Computed values

r²SCAN+rVV10 gives wurtzite aluminum antimonide (space group #186) a mean net atomic charge of Al from Bader analysis of 1.81 e and a mean net atomic charge of Sb from Bader analysis of -1.81 e.
HSE06 hybrid DFT gives Si_Y in a-Y2O3 (remark: this method failed its lab check; a learned potential made the glass) a SD of the (+1/-1) level above E_V over sites of 0.21 eV.
r2SCAN meta-GGA gives tetragonal Ag2PtPd9 (space group #123) a magnetic moment of 0.2 μB/atom.
r2SCAN meta-GGA gives orthorhombic Zn3Hf2 (space group #63) an orbital-resolved DOS at E_F for Hf 5d (eV⁻¹ per Hf atom) of 1.24 and an orbital-resolved DOS at E_F for Zn 3d (eV⁻¹ per Zn atom) of 0.023.
In experiments on unstrained CdSe (sphalerite, F-43m), the band gap is 1.7 eV (300 K, direct). WC gives sphalerite-type cadmium selenide (+2.25% [111] uniaxial strain, lateral dimensions fixed) a calculated direct band gap of 0.310 eV.
r2SCAN meta-GGA gives cubic Rh4MgSe8 (space group #216) a Rh 4d orbital occupancy per atom of 7.9, an occupied Rh 4d band centre relative to E_F of -2.41 eV, a Se 4p orbital occupancy per atom of 4.4 and an occupied Se 4p band centre relative to E_F of -3.04 eV.
r2SCAN meta-GGA gives monoclinic VInSe3 (space group #11) a ΔE to next VB (same spin) of 0.28 eV.
r2SCAN meta-GGA gives orthorhombic Ga2GeV12S24 (space group #44) an a-axis hole mass m_h,a of 2.4 m₀, a hole mass parallel to the c-axis of 6.3 m₀ and a hole effective mass along the b axis of 8.2 m₀.
r2SCAN meta-GGA predicts that Y2Pd4CuAs3 (space group P-4m2) has a real part of the relative permittivity at 633 nm of -1.1 and an imaginary dielectric function ε_2(633 nm) of 14.
r2SCAN meta-GGA predicts that hexagonal CuCaP (space group #194) has a main component V_zz of the EFG tensor at Ca of -0.62 ×10²¹ V/m², an asymmetry parameter of the electric field gradient at Ca of 0.00, an absolute value of the nuclear quadrupole coupling constant of calcium of 0.615 MHz, a highest-frequency Ca NQR line of 0.132 MHz, a main component V_zz of the EFG tensor at Cu of 11.8 ×10²¹ V/m² and an asymmetry parameter of the electric field gradient at Cu of 0.00.
r2SCAN meta-GGA predicts that hexagonal Ru3LaB2 (0001) (space group #191) (terminated by half a layer of Ru over LaB2) has a vacuum work function of 3.6 eV.
r²SCAN+rVV10 predicts that triclinic Au2AgF12 (space group #2) has a magnitude of the Ag spin magnetic moment with spin-orbit coupling of 0.56 μ_B.